First-principles data

compound	symmetry	system	theory	remark	result	experimental value
Zn3InGaO6	R3m	-	DFT (r2SCAN)	-	gap slope with pressure 17.0 meV/GPa; calculated gap slope with log volume -2.85 eV; calculated least direct gap slope with log volume -2.85 eV; hydrostatic bulk modulus 168 GPa	-
orthorhombic BaCl₂(100)/cubic PbS(100) heterostructure	-	-	r²SCAN+rVV10 with HSE06 band edges	-	valence offset (film less substrate) -3.75 eV; conduction offset (film less substrate) 2.06 eV	-
Ag₂Ga₂S₃Te	No. 5	-	hybrid DFT (HSE06)	-	lowest optical phonon at the zone centre (negative if imaginary) 33.72 cm⁻¹	-
(11-20)-oriented Ca₄RuO₆ surface	No. 167	Ca₂O₂-terminated, with Ca beneath	DFT (r2SCAN)	-	outer atoms move out from slab middle (O) -0.09 Å; outer atoms move out from slab middle (Ca) -0.27 Å	-
AuNiIn₂	No. 156	-	DFT (LDA)	-	density of states within about 0.2 eV of the Fermi level 0.489 states/eV per atom	-
Ca₆Rh₂In	No. 71	-	DFT (r2SCAN)	-	bulk modulus 35 GPa	-
Cr6Ni16Si7	Fm-3m	-	r²SCAN + spin-orbit coupling	-	spin magnetisation 0.29 T	-
HfO2	Pmn21	(100) surface, 8.5 Å film	MS1	-	surface electron affinity 1.89 eV	HfO2 (phase not stated): surface electron affinity 2.7 eV
NiZrP2	P4/nmm	-	DFT-PBEsol	-	volume 14.1 Å³ per atom	-
ZrRuIrIn	F-43m	-	DFT (r2SCAN)	-	elastic constant (C11) 324 GPa; elastic constant (C12) 147 GPa; elastic constant (C44) 115 GPa	-
Sc₂CoNi	No. 225	-	DFT (r2SCAN)	metallic, and in good metals electrons carry most of the heat	bulk over shear modulus 1.64; longitudinal sound speed 5.93 km/s; transverse sound speed 3.44 km/s; mean sound speed 3.82 km/s; Debye temperature 453 K; minimum lattice thermal conductivity 1.1 W/(m K)	-
GaAs₀.₃₇₅P₀.₆₂₅	No. 186	chemically disordered alloy	DFT (r2SCAN)	-	mixing energy 5.8 meV/atom; interaction parameter 0.049 eV per shared site; density 4.60 g/cm³; volume above Vegard's law -0.1 %	-
tetragonal AlInAs₂(112) [zincblende (110)]/B1 KI(100) heterostructure, lattice match 2	-	-	r²SCAN+rVV10 with HSE06 band edges	-	valence offset (film less substrate) 1.26 eV; conduction offset (film less substrate) -2.05 eV	-
CaY₂As₂	No. 127	-	DFT (r2SCAN)	-	volume 24.5 Å³ per atom	-
Pd20Te7	R-3	-	DFT (r2SCAN)	-	volume 17.2 Å³ per atom	-
C₈H₆N₄O₈	No. 14	-	r²SCAN+rVV10	-	electron density of states mass 16 m_e; effective density of conduction states at 300 K 1.7e+21 per cm³; distance to the next conduction band 0.00 eV; hole mass 8.2 m_e; hole density of states mass 11 m_e; effective density of valence states at 300 K 9.5e+20 per cm³	-
Ga₃AlN₄	No. 121	-4.5% uniaxial strain parallel to [001]	CHGNet 0.3.0 (machine-learned potential)	-	energy relative to the unstrained cell 6.010 meV/atom; uniaxial stress, positive in tension -3.348 GPa	-
orthorhombic YAlO₃(100) with a fcc Pt(111) overlayer	-	-	r²SCAN+rVV10	this method failed a lab check: work of separation	work of separation 1.47 J/m²	-
Na₂RhH₅	No. 62	-	r²SCAN shifted to the HSE06 gap	-	refractive index at long wavelengths 2.02; electronic permittivity 4.07; refractive index at 589 nm 2.10; birefringence at long wavelengths 0.050; birefringence at 589 nm 0.067; Abbe number 18	-
Pd2Te3	R-3m	-	r²SCAN+rVV10	-	nearest neighbours (Pd–Te) 2.67 Å	-
Y₅Ge₃C	No. 193	-	r²SCAN+rVV10	-	density 5.57 g/cm³; energy above competing phases 31 meV/atom; cohesive energy 5.51 eV/atom; states at Fermi level 0.70 per eV per atom	-
W2MoCo2Ni7	C2/m	-	hybrid DFT (HSE06)	-	calculated band gap 0.00 eV	-
Sc6Pd5Cu	Immm	-	DFT (r2SCAN)	-	elastic constant (C11) 171 GPa; elastic constant (C12) 94.6 GPa; elastic constant (C13) 83.6 GPa; elastic constant (C22) 162 GPa; elastic constant (C23) 94.9 GPa; elastic constant (C33) 171 GPa	-
Sc₂Mg₂Rh₃	No. 166	-	DFT (r2SCAN)	-	shear modulus 38.8 GPa; Young's modulus 103 GPa; Poisson ratio 0.33; density 5.96 g/cm³; hydrostatic bulk modulus 99.8 GPa; universal anisotropy index 0.59	-